First-principles data

r2SCAN+rVV10 predicts that Rb₂Si₂S₅ [C2/c] has a C44 of 6.4 GPa, a C55 of 7.9 GPa, a C66 of 10.8 GPa, a C15 of -4.5 GPa, a C25 of -0.6 GPa and a C35 of -4.9 GPa.

DFT-r2SCAN predicts that CrW₃B₃ [Cmcm] has a C44 of 195 GPa, a C55 of 273 GPa and a C66 of 266 GPa.

r2SCAN+rVV10 predicts that C2H5N4Cl [P21] has a C46 of 0.6 GPa.

DFT-r2SCAN gives Sn₃Sr₉O₂ [P3̄m1] a C11 of 83.7 GPa, a C12 of 17.0 GPa, a C13 of 15.1 GPa, a C33 of 84.6 GPa, a C44 of 30.6 GPa and a C14 of -2.9 GPa.

DFT-r2SCAN predicts that Ba₂SiO₄ [P2₁/m] has a C11 of 87.9 GPa, a C12 of 38.3 GPa, a C13 of 35.6 GPa, a C22 of 88.6 GPa, a C23 of 34.2 GPa and a C33 of 64.3 GPa.

DFT-r2SCAN predicts that Zn₂PdSc₃ [P3̄m1] has a C11 of 163 GPa, a C12 of 67.7 GPa, a C13 of 52.0 GPa, a C33 of 175 GPa, a C44 of 39.5 GPa and a C14 of 15.5 GPa.

DFT-r2SCAN predicts that nowackiite (Zn₃Cu₆As₄S₁₂) has a C11 of 118 GPa, a C12 of 49.2 GPa, a C13 of 40.8 GPa, a C33 of 127 GPa, a C44 of 28.2 GPa and a C14 of -7.8 GPa.

DFT-r2SCAN predicts that RhNi₇Fe₄ [P1̄] has a C24 of -36.5 GPa, a C25 of 2.5 GPa, a C26 of 0.1 GPa, a C34 of 10.5 GPa, a C35 of 9.4 GPa and a C36 of -9.6 GPa.

r2SCAN+rVV10 gives C₂H₄N₁₂ [P2₁/c] a C44 of 12.5 GPa, a C55 of 17.4 GPa, a C66 of 15.8 GPa, a C15 of -5.7 GPa, a C25 of 7.4 GPa and a C35 of -11.0 GPa.

DFT-r2SCAN gives NbTa₂C₂ [C2/c] a C46 of 27.4 GPa.

DFT-r2SCAN gives Sn₇Ca [Fm3̄m] a C11 of 64.7 GPa, a C12 of 42.8 GPa and a C44 of 22.6 GPa.

DFT-r2SCAN predicts that wurtsalt ZrZnN₂ has a C11 of 365 GPa, a C12 of 137 GPa, a C13 of 94.5 GPa, a C33 of 362 GPa, a C44 of 55.2 GPa and a C14 of 6.2 GPa.